DFT results

| Crystal | Symmetry | System | Method | Remark | Result |
|---|---|---|---|---|---|
| triclinic Cl2 F5 Np1 | P-1 | - | r2SCAN+rVV10 | - | occupation n_6d per Np atom 1.2; DOS-weighted average of E − E_VBM over occupied Np 6d states -5.63 eV; occupation n_5f per Np atom 3.5; DOS-weighted average of E − E_VBM over occupied Np 5f states -2.70 eV; occupation n_3p per Cl atom 4.8; DOS-weighted average of E − E_VBM over occupied Cl 3p states -2.61 eV |
| orthorhombic Cu1 Fe2 Zn1 | Cmm2 | - | DFT (r2SCAN) | - | modulus of the zinc nuclear quadrupole coupling e²Qq/h 7.53 MHz; highest pure quadrupole resonance frequency of zinc 2.04 MHz |
| B2 AuMg | Pm-3m | +1.5% biaxial strain in the (001) plane | WC | without LO-TO splitting | maximum zone-center phonon frequency (no LO-TO splitting) 213 cm-1 |
| Ga2Al3P2Sb3 | R3m | at 3 GPa | hybrid DFT (HSE06) | - | calculated E_g^dir 1.111 eV |